First-principles data

With r2SCAN meta-GGA, we obtain for Sr3NiGa2 in #62 a minimum Ni–Ga interatomic distance of 2.41 angstrom, a minimum Sr–Ni interatomic distance of 3.04 angstrom and a minimum Sr–Ga interatomic distance of 3.09 angstrom.